Calculations on Cr2Tl2GeTe6 (C2/m, #12) with r²SCAN+rVV10 yield a Bader volume averaged over Tl sites of 29.6 Å3, a Bader volume averaged over Cr sites of 12.4 Å3, a Bader volume averaged over Ge sites of 18.0 Å3 and a Bader volume averaged over Te sites of 36.7 Å3.